Calculated properties

Within HSE06 hybrid DFT, C14H9Cu2N5S2 (P21) is found to have a calculated bandgap of 2.37 eV.